Computed values

BiInCl<sub>6</sub> (C2)
functional: HSE06
calculated electronic band gap: 4.58 eV

BaCu8P4 (I4/m), neutral Cu vacancy, site 8h at 0.01 0.37 0, Cu-rich
functional: r²SCAN
E<sub>f</sub> (unrelaxed): 0.75 eV
change in total magnetic moment: 0.0 Bohr magnetons

Sr<sub>2</sub>Au<sub>3</sub>In (Fmmm)
functional: r²SCAN
L* value: 79
CIE 1976 a* coordinate: -2
CIELAB yellow-blue coordinate b*: 0.00
chroma (C*<sub>ab</sub>): 2

Cs<sub>5</sub>HI<sub>4</sub> (P4/m)
functional: r2SCAN+rVV10
conduction-band density of states effective mass: 0.89 m_0
density of states effective mass of holes m<sub>dh</sub>: 3.35 m_0
minimum interband spacing to the next-higher band over near-edge electron states: 0.00 eV
electron effective mass in the lightest direction: 0.45 m_0
m*<sub>e</sub> along the heaviest axis: 0.92 m_0
abs(E<sub>c</sub>↑ − E<sub>c</sub>↓): 0.00 eV